DFT results

We ran HSE on Cl$_8$CsH$_2$P (space group P$\bar{1}$) and found that its theoretical least direct gap is 3.52 eV and its theoretical band gap with spin-orbit coupling is 3.36 eV.
When BaNpO$_6$Pr (space group P$\bar{3}$1c) is calculated with HSE (remark: 4f levels left out), the theoretical least direct gap is 3.20 eV, the theoretical band gap with spin-orbit coupling is 2.83 eV and the theoretical least direct gap with spin-orbit coupling is 2.84 eV.
When C$_{10}$H$_8$CdCl$_4$N$_2$ (space group P2$_1$/c) is calculated with HSE, the theoretical least direct gap is 4.89 eV and the theoretical band gap with spin-orbit coupling is 4.69 eV.
We ran HSE on C$_{12}$H$_{30}$O$_{24}$Sm$_2$ (space group P$\bar{1}$) (remark: 4f levels left out) and found that its theoretical least direct gap is 4.63 eV.
We ran r²SCAN+U on As$_3$ClMn$_5$O$_{12}$ (space group P6$_3$/m) and found that its theoretical least direct gap is 2.54 eV.
We ran r²SCAN+rVV10 on AsISe$_2$Sr$_4$ (space group P2/m) and found that its theoretical least direct gap is 0.83 eV and its theoretical band gap with spin-orbit coupling is 0.80 eV.
We ran HSE on Ba$_3$SSn (space group R3c) and found that its theoretical least direct gap is 1.04 eV.
When Al$_2$ClISe$_2$ (space group Cm) is calculated with HSE, the theoretical least direct gap is 2.82 eV, the theoretical band gap with spin-orbit coupling is 2.71 eV and the theoretical least direct gap with spin-orbit coupling is 2.71 eV.
When YWN2 (space group P-1) is calculated with r²SCANh, the theoretical least direct gap is 0.87 eV, the density is 10.64 g/cm³ and the energy above competing phases is 211 meV/atom.
We ran HSE on Y2PoS2 (space group P-3m1) and found that its theoretical least direct gap is 2.77 eV, its theoretical band gap with spin-orbit coupling is 1.43 eV and its theoretical least direct gap with spin-orbit coupling is 2.05 eV.
We ran r²SCAN+rVV10 on Br$_2$Cl$_4$K$_2$S (space group I4/m) and found that its theoretical least direct gap is 2.22 eV.
We ran HSE on Zn2Al2S5 (space group P21) and found that its theoretical least direct gap is 4.27 eV and its theoretical band gap with spin-orbit coupling is 4.27 eV.
When O$_4$Se$_2$TeZn$_3$ (space group P2$_1$) is calculated with r²SCAN+rVV10, the theoretical least direct gap is 0.32 eV.
We ran r²SCAN+rVV10 on SrCd2Br6 (space group C2/m) and found that its theoretical least direct gap is 3.23 eV.
We ran r²SCAN+rVV10 on C$_{32}$H$_{16}$F$_{12}$N$_6$O$_4$S$_8$Zn (space group P$\bar{1}$) and found that its theoretical least direct gap is 0.96 eV.
We ran HSE on KNbO$_4$Tl$_2$ (space group Pmn2$_1$) and found that its theoretical least direct gap is 2.99 eV, its theoretical band gap with spin-orbit coupling is 2.85 eV and its theoretical least direct gap with spin-orbit coupling is 2.94 eV.
We ran HSE on BSe$_3$W (space group P$\bar{3}$m1) and found that its theoretical least direct gap is 2.09 eV and its theoretical band gap with spin-orbit coupling is 1.58 eV.
When pyrochlore Hf$_2$La$_2$O$_7$ (space group Fd$\bar{3}$m) is calculated with HSE, the theoretical least direct gap is 5.98 eV and the theoretical band gap with spin-orbit coupling is 5.90 eV. In the lab, Hf2La2O7 (Fd-3m) shows a band gap of 5.6 eV (film, photoconductivity).
We ran r²SCANh on Hg4TeS3 (space group Pmn21) and found that its theoretical least direct gap is 0.23 eV, its density is 7.63 g/cm³ and its energy above competing phases is 36 meV/atom.
When C$_{30}$H$_{24}$CoN$_4$O$_{14}$ (space group P$\bar{1}$) is calculated with HSE, the theoretical least direct gap is 2.63 eV.
We ran HSE on Al$_2$O$_9$Rb$_2$V$_2$ (space group P$\bar{1}$) and found that its theoretical least direct gap is 5.16 eV and its theoretical band gap with spin-orbit coupling is 5.15 eV.
We ran HSE on scheelite-type F$_4$HoLi (remark: 4f levels left out) and found that its theoretical least direct gap is 10.28 eV.
We ran r²SCAN+rVV10 on CsCuHfSe$_2$Te (space group P2$_1$/m) and found that its theoretical least direct gap is 0.66 eV and its theoretical band gap with spin-orbit coupling is 0.54 eV.
When ilmenite-type O$_3$TiZn is calculated with r²SCANh, the theoretical least direct gap is 4.48 eV, the density is 5.23 g/cm³ and the energy above competing phases is 9 meV/atom. When it is measured, the band gap is 3.06 eV and the density is 5.12 g/cm³ (298 K).